Simulation summary

[DFT-LDA] Mn3Al5 (space group P4/mmm, #123) (remark: other calculations of this phase find no net moment): magnetic moment = 3.41 μB/formula unit
[HSE06 hybrid DFT] Ba3SrTa2O9 (space group P-3m1): magnetic moment = 0.00 μB/formula unit
[r2SCAN meta-GGA] Fe3Ni (space group P4/mmm, #123): magnetic moment = 9.27 μB/formula unit
[r2SCAN+U] Cs2TlNiOF5 (space group I4mm, #107): magnetic moment = 0.00 μB/formula unit
[r2SCAN+rVV10] NaAg3Ti2S6 (space group P31m, #157): magnetic moment = 0.00 μB/formula unit
[GGA-PBE] CaSiH6 (space group C2/c, #15): magnetic moment = 0.00 μB/formula unit
[r2SCAN meta-GGA] Ca4Mg3 (space group I4/mmm, #139): magnetic moment = 0.00 μB/formula unit
[HSE06 hybrid DFT] Cu4Co2SiGeO10 (space group Cm, #8) (remark: doubtful; another spin order may be lower): magnetic moment = 8.00 μB/formula unit
[BEEF-vdW] Cr2ZrS4 (space group C2/m, #12): magnetic moment = 6.09 μB/formula unit
[r2SCAN meta-GGA] VCo3In2 (space group P4/mmm, #123): magnetic moment = 0.21 μB/formula unit
[r2SCAN meta-GGA] PdCr2O6 (space group Pnnm, #58): magnetic moment = 0.00 μB/formula unit
[r2SCAN meta-GGA] VPd2Cu (space group I4/mmm): magnetic moment = 0.00 μB/formula unit
[r2SCAN meta-GGA] NaMgP (space group P6_3/mmc, #194): magnetic moment = 0.00 μB/formula unit
[r2SCAN meta-GGA] ThZr2O6 (space group P-31m, #162): magnetic moment = 0.00 μB/formula unit
[r2SCAN meta-GGA] CoRh3Fe2Ga2 (space group Fmmm, #69) (remark: another spin order may be lower): magnetic moment = 9.39 μB/formula unit
[r2SCAN+rVV10] Sc4SeS4 (space group C2/m, #12): magnetic moment = 0.00 μB/formula unit